Simulation summary

## L21 Fe2VSi (211) surface
DFT (r2SCAN) results
work function: 4.12 eV

## CePd2Ga2 (100) surface [P4/nmm], top layer CePd2Ga2, then CePd2Ga2
DFT (r2SCAN) results
work function: 3.91 eV

## Ca6AuSb2, slab cut parallel to the (10-10) plane, slab thickness of about 14 Å, indexed in the ordered cell, Ca atoms nearest the surface replaced with Sr
hybrid DFT (HSE06) results
remark: doubtful: this k-mesh is coarse for a metal
work function: 2.28 eV

## WMoS3Se, vanadium atom occupying a W lattice site in a sheet, sublattice concentration 1/6
DFT (r2SCAN) results
remark: doubtful
work function: 6.02 eV

## ScAgGe (11-20) surface [P-6m2], film thickness 6.5 Å
r²SCAN+SOC results
work function: 4.24 eV

## CrB-type PrNi (010) surface, top layer Pr, then Ni
DFT (r2SCAN) results
work function: 2.46 eV

## LaPdGe2 (010) surface [Cmcm], top layer Pd, then 2 Ge
DFT (r2SCAN) results
work function: 4.66 eV

## Cu2Bi2O2SSe [P4mm], nanosheet, 3 ML
r²SCAN+rVV10 results
remark: doubtful
work function: 6.30 eV

## SrPdPt (101) surface [Imma], top layer Sr, then Pd2Pt
DFT (r2SCAN) results
work function: 2.12 eV

## Hf2VC3 (110) surface [I4/mmm], film thickness 9.0 Å
DFT (LDA) results
work function: 4.08 eV

## Ir2ZnB2 (001) surface [I4/mmm], top layer Zn, then Ir
DFT (r2SCAN) results
work function: 2.99 eV

## Ni5Ir2Zn (201) surface [P4/mmm]
DFT (r2SCAN) results
work function: 5.02 eV

## V2GaC MAX phase (0001) surface, top layer Ga, then V
DFT (r2SCAN) results
work function: 4.30 eV

## Sc2MoGa5 (100) surface [I4mm], film thickness 12.3 Å
DFT (r2SCAN) results
work function: 4.44 eV

## Y3Zr3CuTe2 (0001) surface [P-62m], top layer Y3Cu, then Zr3Te2
DFT (r2SCAN) results
work function: 3.13 eV

## Mn8N (101) surface [I4/mmm], top layer 3 Mn, then Mn
DFT (r2SCAN) results
work function: 4.31 eV

## SrAg2Sn2 (001) surface [I4/mmm], top layer half a layer of Ag, then Sn
DFT (r2SCAN) results
work function: 4.29 eV

## UIrSi3 (100) surface [I4mm], film thickness 4.1 Å
PBEsol+D3(BJ) results
work function: 4.52 eV

## LaPaC2 (10-14) surface [R-3m]
DFT (r2SCAN) results
work function: 2.66 eV

## Y3AlC3 (001) surface [Pmma], top layer 2 C, then Y
r²SCAN+rVV10 results
work function: 4.25 eV

## Sr2CaAg2 (100) surface [P4/mbm], top layer half a layer of Ca, then Ag
DFT (r2SCAN) results
work function: 2.72 eV

## ε-Cu3Sn [Pmmn], (010) surface, ending in CuSn over 2 Cu
DFT (r2SCAN) results
work function: 4.34 eV

## Ta3S5 (001) surface [P1], top layer S, then S, Ta and S
DFT (r2SCAN) results
work function: 5.08 eV

## Ti6NbZn5 (001) surface [Cmmm], top layer 3 Ti, then NbZn2
DFT (r2SCAN) results
work function: 3.76 eV